Computed values

Within DFT-r2SCAN, CaYO(BO3) [Pnma, orthorhombic] (calculated at 600 K) is found to have a grain-interior phonon thermal conductivity parallel to a at 100 nm grain size of 1.7 W/(m K), a lattice thermal conductivity along the b axis within a single 100 nm grain of 3.1 W/(m K) and a lattice thermal conductivity κ_L of an individual 100 nm crystallite along the c axis of 1.9 W/(m K).

LaFeGa [C2/m] was studied in DFT-r2SCAN, where its n(La 5d) per atom summed over filled states equals 2.2, its band center ε_5d − E_F of occupied La states equals -2.09 eV, its n(La 4f) per atom summed over filled states equals 0.2, its band center ε_4f − E_F of occupied La states equals -1.38 eV, its n(Fe 3d) per atom summed over filled states equals 6.8 and its band center ε_3d − E_F of occupied Fe states equals -2.29 eV.

Within DFT-r2SCAN, nickel(II) telluride [R3m, rhombohedral] is found to have a density of states within about 0.2 eV of the Fermi energy of 0.539 states/eV per atom.

Rh2IrPt [R-3m] was studied in DFT-r2SCAN, where its shortest Rh–Ir distance equals 2.67 Å and its distance between nearest platinum atoms equals 2.72 Å.

V2WMo3 [Cmmm, orthorhombic] was studied in DFT-r2SCAN, where its average partial charge on vanadium by Bader partitioning equals 0.69 e, its average partial charge on tungsten by Bader partitioning equals -0.61 e and its average partial charge on molybdenum by Bader partitioning equals -0.26 e.

Within DFT-r2SCAN, Sr4O(SeO3)Se2 [Pm, monoclinic] is found to have a Fröhlich polaron constant α of conduction electrons of 2.61, a binding energy of the electron polaron of 89 meV, an electron-polaron mass m_pol of 0.97 mₑ, an α_h of 4.21, a polaron binding energy for holes of 148 meV and an effective longitudinal optical phonon frequency of 33 meV.

AgCuHgSiS4 [I-4, tetragonal] (calculated at 300 K) was studied in DFT-r2SCAN, where its κ_lat equals 0.75 W/(m K), its isotopically pure lattice thermal conductivity equals 0.76 W/(m K), its κ_ph with boundary scattering for 100 nm grains equals 0.62 W/(m K), its phononic thermal diffusivity equals 0.42 mm²/s, its constant-volume volumetric heat capacity ρc_v equals 1.79 MJ/(m³ K) and its anharmonic phonon linewidth as a percentage of phonon frequency (weighted by heat capacity) equals 5.2.

RbAuSe3 [C2/c] was studied in r2SCAN+rVV10, where its calculated direct band gap equals 1.51 eV.

Within rVV10, K2PdSe10 [Pbam, orthorhombic] is found to have a unit cell dimension a of 8.348 Å, a unit-cell parameter b of 16.537 Å and a c-axis length of 11.171 Å.

C18H26N2O20Yb2 [P-1, triclinic] was studied in r2SCAN+rVV10, where its volume per atom equals 10 A^3/atom.

Within r2SCAN+rVV10, SrBi2O4 (100) [C2/m] covered by Nb3Si2 (110) [P4/mbm] (remark: this method failed a lab check: work of separation) is found to have an ideal work of separation (W_sep) of 1.83 J/m².

Negative charge carriers (e⁻) in Sr2(CN2)F2 [P-3m1, trigonal] was studied in r2SCAN+SOC, where its Seebeck coefficient at 600 K and a carrier concentration of 1e+18 cm⁻³ equals -524 μV K⁻¹, its Seebeck coefficient at 600 K and a carrier concentration of 1e+19 cm⁻³ equals -328 μV K⁻¹, its Seebeck coefficient at 600 K and a carrier concentration of 1e+20 cm⁻³ equals -148 μV K⁻¹ and its Seebeck coefficient at 600 K and a carrier concentration of 1e+21 cm⁻³ equals -39 μV K⁻¹.

Within AM05, La2CoNi [P-3m1] (1 + 1 superlattice) is found to have a density of states within about 0.4 eV of the Fermi energy of 0.801 states/eV per atom.

Within LDA+SOC, a film, in (100) orientation, of ScTe4 (film thickness ~13 Å) is found to have an ionization potential of 5.1 eV.

HfCoNiCu [Pmmm, orthorhombic] was studied in DFT-r2SCAN, where its L* value equals 83, its CIELAB a* equals 1, its CIE b* equals 3 and its CIELAB chroma equals 3.

Within DFT-r2SCAN, the In–Y complex (In_{Sn}–Y_{Sn}) in alpha-tin monoxide [P4/nmm, tetragonal] is found to have a binding energy for In_{Sn} (q = -1) + Y_{Sn} (q = +1) → (In_{Sn}-Y_{Sn}) (q = 0) (positive means attraction) of 0.42 eV.

MgVI4 [C2/m, monoclinic] (parallel spin alignment) was studied in LDA+U, where its net magnetic moment μ equals 0.5 Bohr magnetons per atom.

TiN (100) [Fm-3m] on TeO3 (10-11) [R-3c] was studied in r2SCAN+rVV10 with HSE06 band edges (remark: this method failed a lab check: a barrier's change between two metals on one substrate), where its E_c − E_F at the interface equals -0.290 eV and its E_F − E_v at the interface equals 3.44 eV.

Within r2SCAN+rVV10 with HSE06 band edges, In (101) [I4/mmm] on ZnAl2O4 (111) [Fd-3m] (remark: this method failed a lab check: a barrier's change between two metals on one substrate) is found to have an E_c − E_F at the interface of 2.29 eV and an E_F − E_v at the interface of 3.75 eV.

AgCu2SbS4 [Pmn2_1, orthorhombic] was studied in DFT-r2SCAN, where its K_0 equals 68 GPa.

Ti2Co6B [Fm-3m, cubic] was studied in DFT-r2SCAN, where its saturation magnetization equals 0.35 T and its spin polarization P at the Fermi energy equals -85 %.

MnTiO(PO4) [C2/c, monoclinic] was studied in r2SCAN+U, where its max. atomic moment equals 4.23 Bohr magnetons, its saturation magnetization equals 0.00 T and its energetic preference for ferromagnetism over the lowest-lying alternative ordering equals -92 meV per magnetic atom.

Sc3Y2GaN6 [P3m1] was studied in DFT (LDA), where its calculated energy gap equals 1.1 eV.

Hf2Ga [I4/mmm, tetragonal] was studied in BLYP (remark: doubtful: it includes the strain energy of another functional's geometry), where its ΔH_f equals -0.2 eV/atom.